Simulation summary

| Compound | Symmetry | Functional | Result |
|---|---|---|---|
| CuAu-ordered copper indium disulfide | No. 115 | PBEsol+D3(BJ) | cell volume 80.88 Å³; number of atoms in the cell 4 |
| Mo2 Te8 Ti1 W1 | No. 25 | rVV10 | cell volume (12 atoms) 322.8 Å³ |
| Cs4Ag2PAs | Amm2 | GGA-PBEsol | cell volume (16 atoms) 545.8 Å³; volume per atom 34.11 Å³ |
| ordered ZnPbP$_{0.5}$Sb$_{0.5}$Bi | No. 1 | PET-OMat-S (machine-learned potential) | cell volume 263.7 Å³; number of atoms in the cell 8 |
| Ge1 Lu2 Te4 | No. 227 | r2SCAN+rVV10 | cell volume (Z = 8) 1906 Å³ |
| bcc gold | - | GGA-PBEsol | cell volume (2 atoms) 34.02 Å³ |
| Fe5 Ga1 Ge2 | No. 139 | GGA-PBEsol | cell volume (Z = 2) 179.5 Å³ |
| Ag2 Ba2 Cu2 S3 Se1 | No. 8 | GGA-PBEsol | cell volume 430.5 Å³; number of formula units Z 2 |